Simulation summary

DFT (r2SCAN) run on ilmenite-type zinc metastannate finished: modulus of rigidity = 48 GPa, Young's modulus (Y) = 131 GPa